DFT results

Within a hydrogen-like model (on r2SCAN's band mass), an interstitial H atom (H$_\text{i}$) in monoclinic Ca$_{6}$Si$_{2}$O in P2$_{1}$/c, monoclinic (remark: a hydrogen-like estimate) is found to have a donor level below the CBM (DD-RSH-CAM) of 0.01 eV and a DD-RSH-CAM depth of the defect's deepest level from the nearer band edge of 0.01 eV.
Within the study of a defect in DD-RSH-CAM (with r2SCAN's lattice and size correction), Sn substituting for Ta (Sn$_\text{Ta}$) in rhombohedral Li$_{4}$TaNb$_{3}$O$_{12}$ in R3, rhombohedral is found to have a donor level below the CBM (DD-RSH-CAM) of 4.40 eV, a defect acceptor level above the VBM (DD-RSH-CAM) of 2.02 eV and a DD-RSH-CAM depth of the defect's deepest level from the nearer band edge of 2.02 eV.